When amorphous Si58Mg42 oxynitride with 41% N is calculated with r2SCAN with HSE06's shift (remark: a learned potential made the glass), the computed Tauc band gap is 4.941 eV and the RI at 633 nm is 1.782.
We ran r2SCAN with HSE06's shift on a-Ta₀.₇₂Hf₀.₁₉Al₀.₀₉O₂.₃₁₅ (remark: a learned potential made the glass) and found that its computed Tauc band gap is 4.787 eV and its RI at 633 nm is 2.076.
When a-Ta₀.₃₆Ge₀.₂₈Zr₀.₂₂Hf₀.₁₄O₂.₁₈ is calculated with r2SCAN with HSE06's shift (remark: a learned potential made the glass), the computed Tauc band gap is 4.949 eV and the RI at 633 nm is 1.997.
When a-Al₀.₅₆Si₀.₁₆Y₀.₁₆B₀.₁₂O₁.₅₈ is calculated with r2SCAN with HSE06's shift (remark: a learned potential made the glass), the computed Tauc band gap is 6.309 eV and the RI at 633 nm is 1.695.
We ran r2SCAN with HSE06's shift on a-Hf₀.₈Lu₀.₁₂Ti₀.₀₈O₁.₉₄ (remark: a learned potential made the glass) and found that its computed Tauc band gap is 4.20 eV and its RI at 633 nm is 2.112.
When a-SiAlBZrOxNy (Si:Al:B:Zr = 53:24:18:5, O:N = 78:22) is calculated with r2SCAN with HSE06's shift (remark: a learned potential made the glass), the computed Tauc band gap is 5.304 eV and the RI at 633 nm is 1.657.
We ran r2SCAN with HSE06's shift on a-Ba₀.₄₅Zn₀.₃₂Si₀.₂₃O₁.₂₃ (remark: a learned potential made the glass) and found that its computed Tauc band gap is 3.936 eV and its RI at 633 nm is 1.817.
We ran r2SCAN with HSE06's shift on a-Ge₀.₁Sb₀.₂₅Se₀.₅₅S₀.₁ (remark: a learned potential made the glass; this method failed a lab check: Tauc gap, between like materials) and found that its computed Tauc band gap is 1.51 eV.
When amorphous As44Ge16P7Se33 is calculated with r2SCAN with HSE06's shift (remark: a learned potential made the glass; this method failed a lab check: Tauc gap, between like materials), the computed Tauc band gap is 1.11 eV.
When a-HfZrLaOxNy (Hf:Zr:La = 58:28:14, O:N = 56:44) is calculated with r2SCAN with HSE06's shift (remark: a learned potential made the glass), the computed Tauc band gap is 3.140 eV and the RI at 633 nm is 2.452.
When a-HfZrSiOxNy (Hf:Zr:Si = 71:19:10, O:N = 68:32) is calculated with r2SCAN with HSE06's shift (remark: a learned potential made the glass), the computed Tauc band gap is 3.759 eV and the RI at 633 nm is 2.316.
We ran r2SCAN with HSE06's shift on a-SiCaAlOxNy (Si:Ca:Al = 51:30:19, O:N = 60:40) (remark: a learned potential made the glass) and found that its computed Tauc band gap is 5.12 eV and its RI at 633 nm is 1.802.
We ran r2SCAN with HSE06's shift on a-Si₀.₆₁B₀.₂₆Zr₀.₁₃O₁.₈₇ (remark: a learned potential made the glass) and found that its computed Tauc band gap is 6.380 eV and its RI at 633 nm is 1.549.
We ran r2SCAN with HSE06's shift on a-Al₀.₅Y₀.₂₄Zr₀.₁₈Ba₀.₀₈O₁.₅₅ (remark: a learned potential made the glass) and found that its computed Tauc band gap is 5.626 eV and its RI at 633 nm is 1.854.
We ran r2SCAN with HSE06's shift on a-Nb₀.₆₃Zr₀.₂₂Ti₀.₁Si₀.₀₅O₂.₃₁₅ (remark: a learned potential made the glass) and found that its computed Tauc band gap is 4.226 eV and its RI at 633 nm is 2.143.
We ran r2SCAN with HSE06's shift on a-Ta₀.₅₃Nb₀.₄₇O₂.₅ (remark: a learned potential made the glass) and found that its computed Tauc band gap is 4.340 eV and its RI at 633 nm is 2.079.
We ran r2SCAN with HSE06's shift on a-Si₀.₅₁Al₀.₄₉O₁.₇₅₅ (remark: a learned potential made the glass) and found that its computed Tauc band gap is 6.215 eV and its RI at 633 nm is 1.551.
We ran r2SCAN with HSE06's shift on a-Si₀.₅₆B₀.₂₃P₀.₁₆Ge₀.₀₅O₁.₉₆₅ (remark: a learned potential made the glass) and found that its computed Tauc band gap is 6.784 eV and its RI at 633 nm is 1.472.